Within HSE06+D3, Al2SnSb2 (Pnma) is found to have a unit cell volume (Z = 4) of 585.2 Å³.